First-principles data

monoclinic K$_3$S$_6$Sb$_2$Sc (space group C2/m, #12) | r2SCAN+rVV10 | ΔE$_{hull}$ 36 meV per atom | cohesive energy per atom 3.81 eV/atom | crystallographic density D$_x$ 3.36 g/cc | formation enthalpy with spin-orbit coupling -1.223 eV/atom
cubic FTeTl$_3$ (space group Pm$\bar{3}$m, #221) | r2SCAN+rVV10 | ΔE$_{hull}$ 54 meV per atom | cohesive energy per atom 3.00 eV/atom | crystallographic density D$_x$ 8.80 g/cc | formation enthalpy with spin-orbit coupling -0.823 eV/atom
orthorhombic Ba$_2$GaInO$_5$ (space group Cmc2$_1$, #36) | r2SCAN meta-GGA | ΔE$_{hull}$ 90 meV per atom | cohesive energy per atom 5.00 eV/atom | crystallographic density D$_x$ 6.25 g/cc
triclinic C$_{16}$H$_9$ClO$_4$ (space group P$\bar{1}$, #2) | r2SCAN+rVV10 | ΔE$_{hull}$ 265 meV per atom | cohesive energy per atom 5.46 eV/atom | crystallographic density D$_x$ 1.64 g/cc